Computed values

| Formula | Symmetry | Case | Functional | Result |
|---|---|---|---|---|
| ScGaPAs | P3m1 | - | DFT-PBEsol | lowest optical phonon at the zone centre (negative if imaginary) 49.12 cm⁻¹ |
| Ca₂Pd₂Ge (calcium palladium germanide) | Fdd2 | - | DFT-r2SCAN | share of sunlight that a flat surface absorbs 43 %; plasmonic quality −ε1/ε2 at 633 nm 0.36; reflectance at 633 nm 59 %; transmittance of daylight through a film 10 nm thick 36 %; contrast of the reflectance between polarisations at 633 nm 21 points; ratio of the second-greatest to the greatest of the three principal plasma energies 0.83 |
| PdSeS | P3m1 | - | r2SCAN+rVV10 | density 6.49 g/cm³; energy above competing phases 51 meV/atom; cohesive energy 3.69 eV/atom; states at Fermi level 0.35 per eV per atom |
| aluminum antimonate | Cmmm | - | a fit to the RPA's screening (on r2SCAN's bands) | inverse range of the screening 1.49 Å⁻¹ |
| cubic perovskite TlNiF₃ | Pm-3m | - | DFT-r2SCAN | volume 13.6 Å³ per atom |
| Li2In3 | P4/m | - | DFT-r2SCAN | energy of formation -0.28 eV per atom |
| BaAlGeH | P3m1 | +2% biaxial strain in the (0001) plane | LDA (VWN) | calculated smallest direct gap 0.961 eV |
| Cs₃TlF₆ (cesium thallium fluoride) | I4/mmm | - | DFT-r2SCAN | calculated least direct gap 4.68 eV |
| RbB₂F₇ | Pc | - | r2SCAN, of the electrons alone, at long wavelengths | birefringence 0.014; refractive index 1.338 |
| Sb₂O₂ICl | P-1 | - | r2SCAN with spin-orbit coupling | spin splitting at the valence edge in r2SCAN 0.000 meV; Rashba coefficient of the valence edge in r2SCAN 0.00 eV Å; spin splitting at the conduction edge in r2SCAN 0.000 meV; Rashba coefficient of the conduction edge in r2SCAN 0.00 eV Å; valley splitting of the valence edge in r2SCAN 0.000 meV |
| PdGeF₈ | C2/c | - | DFT-PBE | net moment 0.00 μB per atom |
| CsZnSb₂ (cesium zinc antimonide) | P2₁/c | - | DFT-r2SCAN | share of the lattice thermal conductivity that is tunnelling between modes in r2SCAN at 300 K 22 %; mean width of the phonons, as a share of their frequency, in r2SCAN at 300 K 3.5 %; lattice thermal conductivity in its best direction at 300 K by the Boltzmann equation in r2SCAN 0.48 W/(m K); free path beyond which half of the heat is carried at 300 K by the Boltzmann equation in r2SCAN 5.5 nm; mean lattice thermal conductivity with one isotope of each element at 300 K by the Boltzmann equation in r2SCAN 0.39 W/(m K); share of the heat-carrying phonons' scattering that is by four-phonon collisions at 300 K by the Boltzmann equation in r2SCAN 19 % |
| 1 µm of Al3InAs4, doped to 1e15 cm⁻³ | - | - | DFT-PBEsol | energy above the binaries 8.6 meV per atom |
| Sn₂Ge₂SSe₃ | Pm | 2D slab, 1 layer | DFT-PBE | calculated smallest direct gap 1.179 eV |
| TlZnCl₃ (thallium zinc chloride) | Cmcm | - | DFT-HSE06 | calculated band gap 4.16 eV |
| Be2GeSiN4 | Pm | - | r2SCANh | calculated least direct gap 5.83 eV; density 4.18 g/cm³; energy above competing phases 12 meV/atom |